crystal	space group	case	method	result
CoAuCl3	R-3c	-	DFT (r2SCAN)	rigidity modulus 20 GPa; elastic modulus (E) 53 GPa
AlNaH4	#2	-	DFT (PBE)	rigidity modulus 2.9 GPa
Li2WO4-IV	C2/c	-	DFT (r2SCAN)	rigidity modulus 51.5 GPa; elastic modulus (E) 127 GPa
WGdBaKO6	#216	-	r2SCAN+rVV10	rigidity modulus 79 GPa; elastic modulus (E) 200 GPa
Zn2LaAs2	#164	-	DFT (r2SCAN)	rigidity modulus 32 GPa; elastic modulus (E) 84 GPa
Rb2SnTe5	I4/mcm	-	r2SCAN+rVV10	rigidity modulus 12 GPa; elastic modulus (E) 30 GPa
HgPtLi4Ge2	#160	-	DFT (r2SCAN)	rigidity modulus 33 GPa; elastic modulus (E) 86 GPa
Be18Co2Fe2Mo	#227	-	DFT (r2SCAN)	rigidity modulus 131 GPa; elastic modulus (E) 304 GPa
Ba3PBr3	#65	-	DFT (r2SCAN)	rigidity modulus 12 GPa; elastic modulus (E) 32 GPa
hexagonal EuCl3	-	-	DFT (r2SCAN)	rigidity modulus 18 GPa; elastic modulus (E) 45 GPa
CuYSe2	#156	-	DFT (r2SCAN)	rigidity modulus 31 GPa; elastic modulus (E) 81 GPa
SnCuSc	#186	-	DFT (r2SCAN)	rigidity modulus 62 GPa; elastic modulus (E) 152 GPa
ZnKAs	#187	-	r2SCAN+rVV10	rigidity modulus 26 GPa; elastic modulus (E) 64 GPa
NbTl2CsSe4	#121	-	r2SCAN+rVV10	rigidity modulus 7 GPa; elastic modulus (E) 19 GPa
Ga5Cu2Hf	#139	-	DFT (r2SCAN)	rigidity modulus 41 GPa; elastic modulus (E) 111 GPa
InPtEu	#62	-	DFT (r2SCAN)	rigidity modulus 27 GPa; elastic modulus (E) 74 GPa
Mg4Cs2SiSb2	#139	-	DFT (r2SCAN)	rigidity modulus 18 GPa; elastic modulus (E) 43 GPa
Ta3Ni4Si4	Immm	-	DFT (PBE)	rigidity modulus 98 GPa; elastic modulus (E) 254 GPa
Nb4ErC5	#12	-	DFT (r2SCAN)	rigidity modulus 189 GPa; elastic modulus (E) 459 GPa
ZrPbTl2S4	#15	-	r2SCAN+rVV10	rigidity modulus 26 GPa; elastic modulus (E) 65 GPa
Ta3B	Cmcm	-	DFT (r2SCAN)	rigidity modulus 112 GPa; elastic modulus (E) 290 GPa
MgZnGe	P4/nmm	-	DFT (PBE)	rigidity modulus 12 GPa; elastic modulus (E) 34 GPa
Ag2LaLuS4	P-1	-	DFT (r2SCAN)	rigidity modulus 22 GPa; elastic modulus (E) 59 GPa
Zr3GeO8	I-42m	-	DFT (r2SCAN)	rigidity modulus 64.2 GPa; elastic modulus (E) 175 GPa
KF2	#139	-	r2SCAN+rVV10	rigidity modulus 12 GPa; elastic modulus (E) 31 GPa
NbZrSi	#139	-	DFT (r2SCAN)	rigidity modulus 64.9 GPa; elastic modulus (E) 171 GPa
AuCsC2	#123	-	r2SCAN+rVV10	rigidity modulus 16 GPa; elastic modulus (E) 41 GPa
Li2GeF6	P-31m	-	r2SCAN+rVV10	rigidity modulus 15 GPa; elastic modulus (E) 38 GPa
CoOF	#62	spin-paired calculation	r2SCAN+U	rigidity modulus 85.4 GPa; elastic modulus (E) 212 GPa
PdCaBN	#129	-	DFT (r2SCAN)	rigidity modulus 65 GPa; elastic modulus (E) 167 GPa
VZrPb2O6	#107	-	r2SCAN+U	rigidity modulus 42.6 GPa; elastic modulus (E) 108 GPa
SnCaRb2Po4	#121	-	r2SCAN+rVV10	rigidity modulus 8.7 GPa; elastic modulus (E) 22.3 GPa